{"formula": "zinc-blende BeSe", "sg": "F-43m", "case": "on the r2SCAN structure", "xc": "HISS", "calculated energy band gap [eV]": 3.9, "measured": "band gap 4.2 eV"}
{"formula": "RbInGeBr6", "sg": "P312", "xc": "DD-RSH-CAM", "calculated energy band gap [eV]": 4.3}
{"formula": "ScHf3Nb2", "sg": "P-62m", "case": "fixed ScHf3Zr2 cell", "xc": "rMS-RPBEl", "calculated energy band gap [eV]": 0.0}
{"formula": "CTe2", "sg": "Pa-3", "xc": "HSE06+D3", "remark": "doubtful: two programs disagree under rev-vdW-DF2", "calculated energy band gap [eV]": 2.1}
{"formula": "Li5La5Si4N12", "sg": "P-4b2", "xc": "HSE06", "calculated energy band gap [eV]": 3.5}
{"formula": "InGa2N3", "sg": "Cmc21", "xc": "HSE06", "calculated energy band gap [eV]": 2.0}
{"formula": "Pt2S5", "sg": "P21/m", "case": "non-spin-polarized", "xc": "r2SCAN+rVV10", "calculated energy band gap [eV]": 0.6}
{"formula": "RbMgInTe2", "sg": "Cmme", "xc": "PBEsol", "calculated energy band gap [eV]": 0.0}